Calculated properties

LAK gives TiCuB (Cmcm, #63) (remark: doubtful: it includes the strain energy of another functional's geometry) an E − E(P-3m1) of -145.2 meV per atom.